First-principles data

Y$_6$As$_5$Te [C2/m] by r2SCAN+rVV10 → ε′(633 nm) 11, ε$_2$ at 633 nm 7.1
HfCoSi$_3$ [Cmmm] by r²SCAN → ε′(633 nm) 10, ε$_2$ at 633 nm 18
TiCo2Al3 [P4/mmm] by r²SCAN → ε′(633 nm) 0.19, ε$_2$ at 633 nm 16
CaMg5Au6 [P2/m] by r²SCAN → ε′(633 nm) -25, ε$_2$ at 633 nm 11
IrAsTe$_4$ [P2/m] by r2SCAN+rVV10 → ε′(633 nm) 9.7, ε$_2$ at 633 nm 30
LaPdBi$_2$ [I4/mmm] by r2SCAN+rVV10 → ε′(633 nm) -1.7, ε$_2$ at 633 nm 16
CaLa$_2$Ag$_6$ [P6/mmm] by r²SCAN → ε′(633 nm) -9.6, ε$_2$ at 633 nm 9.8
Ba4Ga5 [P63/mmc] by r²SCAN → ε′(633 nm) -0.07, ε$_2$ at 633 nm 23
CaZn$_3$Sb$_3$ [P6$_3$/m] by r2SCAN+rVV10 → ε′(633 nm) 11, ε$_2$ at 633 nm 5.5
Ca$_2$Mg$_3$ [P4/mmm] by r²SCAN → ε′(633 nm) -12, ε$_2$ at 633 nm 8.2
HgMnTe$_2$ [R3m] by r2SCAN+rVV10 → ε′(633 nm) -0.28, ε$_2$ at 633 nm 13
ordered RhGe$_{0.75}$Si$_{0.25}$ [Pm] by r²SCAN → ε′(633 nm) 17, ε$_2$ at 633 nm 18
Ba$_2$Au$_4$Ga$_3$Ge [P-4m2] by r²SCAN → ε′(633 nm) -9.1, ε$_2$ at 633 nm 23
ScAgGa$_2$ [P4/mmm] by r²SCAN → ε′(633 nm) -5.5, ε$_2$ at 633 nm 20
La$_3$Pt$_2$Au$_3$ [Cmcm] by r²SCAN → ε′(633 nm) 0.81, ε$_2$ at 633 nm 12
BaPd2In [Pmmn] by r²SCAN → ε′(633 nm) -5.7, ε$_2$ at 633 nm 10